First-principles data

tetragonal HfRu$_2$Si (space group P4/mmm) / r2SCAN meta-GGA / ω$_p$: 1.25 eV / v$_F$,rms: 3.88 ×10⁵ m/s / resistivity–mean free path product (ρλ): 141 ×10⁻¹⁶ Ω m² / minimum plasma frequency: 1.21 eV / highest plasma frequency ω$_p$ in any direction: 1.27 eV / product of resistivity and electron mean free path along the most favourable axis: 138 ×10⁻¹⁶ Ω m²
orthorhombic AlCa$_2$Ga$_3$ (space group Fmmm) / r2SCAN meta-GGA / ω$_p$: 4.15 eV / v$_F$,rms: 5.75 ×10⁵ m/s / resistivity–mean free path product (ρλ): 17.5 ×10⁻¹⁶ Ω m² / minimum plasma frequency: 3.72 eV / highest plasma frequency ω$_p$ in any direction: 4.67 eV / product of resistivity and electron mean free path along the most favourable axis: 13.3 ×10⁻¹⁶ Ω m²
rhombohedral Au$_4$Ca$_2$LaSr (space group R$\bar{3}$m) / r2SCAN meta-GGA / ω$_p$: 4.61 eV / v$_F$,rms: 5.85 ×10⁵ m/s / resistivity–mean free path product (ρλ): 14.4 ×10⁻¹⁶ Ω m² / minimum plasma frequency: 4.43 eV / highest plasma frequency ω$_p$ in any direction: 4.69 eV / product of resistivity and electron mean free path along the most favourable axis: 13.8 ×10⁻¹⁶ Ω m²
tetragonal Ge$_4$IrLa$_2$Pd$_3$ (space group P4mm) / r2SCAN meta-GGA / ω$_p$: 4.07 eV / v$_F$,rms: 4.79 ×10⁵ m/s / resistivity–mean free path product (ρλ): 15.2 ×10⁻¹⁶ Ω m² / minimum plasma frequency: 2.21 eV / highest plasma frequency ω$_p$ in any direction: 4.73 eV / product of resistivity and electron mean free path along the most favourable axis: 11.4 ×10⁻¹⁶ Ω m²
orthorhombic MgSc$_2$ (space group Cmcm) / r2SCAN meta-GGA / ω$_p$: 2.72 eV / v$_F$,rms: 2.81 ×10⁵ m/s / resistivity–mean free path product (ρλ): 20.1 ×10⁻¹⁶ Ω m² / minimum plasma frequency: 1.80 eV / highest plasma frequency ω$_p$ in any direction: 3.18 eV / product of resistivity and electron mean free path along the most favourable axis: 14.3 ×10⁻¹⁶ Ω m²
SrNi2B2 (space group Cmcm) / r2SCAN meta-GGA / ω$_p$: 2.21 eV / v$_F$,rms: 2.91 ×10⁵ m/s / resistivity–mean free path product (ρλ): 31.3 ×10⁻¹⁶ Ω m² / minimum plasma frequency: 0.93 eV / highest plasma frequency ω$_p$ in any direction: 2.82 eV / product of resistivity and electron mean free path along the most favourable axis: 20.1 ×10⁻¹⁶ Ω m²
orthorhombic AuRhTa (space group Imm2) / r2SCAN meta-GGA / ω$_p$: 3.47 eV / v$_F$,rms: 4.33 ×10⁵ m/s / resistivity–mean free path product (ρλ): 18.8 ×10⁻¹⁶ Ω m² / minimum plasma frequency: 2.56 eV / highest plasma frequency ω$_p$ in any direction: 4.37 eV / product of resistivity and electron mean free path along the most favourable axis: 10.9 ×10⁻¹⁶ Ω m²
PdPtCu (space group I4mm) / r2SCAN meta-GGA / ω$_p$: 6.18 eV / v$_F$,rms: 4.11 ×10⁵ m/s / resistivity–mean free path product (ρλ): 6.93 ×10⁻¹⁶ Ω m² / minimum plasma frequency: 5.15 eV / highest plasma frequency ω$_p$ in any direction: 6.63 eV / product of resistivity and electron mean free path along the most favourable axis: 6.06 ×10⁻¹⁶ Ω m²
hexagonal BaSiZn (space group P$\bar{6}$m2) / r2SCAN meta-GGA / ω$_p$: 1.30 eV / v$_F$,rms: 2.51 ×10⁵ m/s / resistivity–mean free path product (ρλ): 103 ×10⁻¹⁶ Ω m² / minimum plasma frequency: 0.76 eV / highest plasma frequency ω$_p$ in any direction: 1.49 eV / product of resistivity and electron mean free path along the most favourable axis: 89.0 ×10⁻¹⁶ Ω m²
orthorhombic Ca$_4$Cu$_3$Pt (space group Pmm2) / r2SCAN meta-GGA / ω$_p$: 4.04 eV / v$_F$,rms: 6.11 ×10⁵ m/s / resistivity–mean free path product (ρλ): 19.5 ×10⁻¹⁶ Ω m² / minimum plasma frequency: 2.81 eV / highest plasma frequency ω$_p$ in any direction: 5.17 eV / product of resistivity and electron mean free path along the most favourable axis: 12.3 ×10⁻¹⁶ Ω m²
ZrNi6Ga6 (space group Immm) / r2SCAN meta-GGA / ω$_p$: 3.25 eV / v$_F$,rms: 3.06 ×10⁵ m/s / resistivity–mean free path product (ρλ): 16.7 ×10⁻¹⁶ Ω m² / minimum plasma frequency: 2.46 eV / highest plasma frequency ω$_p$ in any direction: 4.42 eV / product of resistivity and electron mean free path along the most favourable axis: 10.3 ×10⁻¹⁶ Ω m²
Ti6Sn2P (space group P-62m) / r2SCAN meta-GGA / ω$_p$: 2.39 eV / v$_F$,rms: 2.35 ×10⁵ m/s / resistivity–mean free path product (ρλ): 22.7 ×10⁻¹⁶ Ω m² / minimum plasma frequency: 1.61 eV / highest plasma frequency ω$_p$ in any direction: 3.45 eV / product of resistivity and electron mean free path along the most favourable axis: 11.7 ×10⁻¹⁶ Ω m²
cubic Ga$_2$LiPt (space group Fm$\bar{3}$m) / r2SCAN meta-GGA / ω$_p$: 7.44 eV / v$_F$,rms: 11.9 ×10⁵ m/s / resistivity–mean free path product (ρλ): 10.9 ×10⁻¹⁶ Ω m²
Ru2TiAl (space group P4/mmm) / r2SCAN meta-GGA / ω$_p$: 5.21 eV / v$_F$,rms: 5.03 ×10⁵ m/s / resistivity–mean free path product (ρλ): 9.89 ×10⁻¹⁶ Ω m² / minimum plasma frequency: 4.65 eV / highest plasma frequency ω$_p$ in any direction: 6.18 eV / product of resistivity and electron mean free path along the most favourable axis: 7.68 ×10⁻¹⁶ Ω m²
monoclinic BaBi$_2$PdRh (space group P2$_1$/m) / r²SCAN+rVV10 / ω$_p$: 3.88 eV / v$_F$,rms: 4.92 ×10⁵ m/s / resistivity–mean free path product (ρλ): 17.0 ×10⁻¹⁶ Ω m² / minimum plasma frequency: 2.74 eV / highest plasma frequency ω$_p$ in any direction: 4.34 eV / product of resistivity and electron mean free path along the most favourable axis: 13.5 ×10⁻¹⁶ Ω m²
HfTiCN (space group R3m) / r2SCAN meta-GGA / ω$_p$: 6.10 eV / v$_F$,rms: 7.21 ×10⁵ m/s / resistivity–mean free path product (ρλ): 9.89 ×10⁻¹⁶ Ω m² / minimum plasma frequency: 6.06 eV / highest plasma frequency ω$_p$ in any direction: 6.12 eV / product of resistivity and electron mean free path along the most favourable axis: 9.81 ×10⁻¹⁶ Ω m²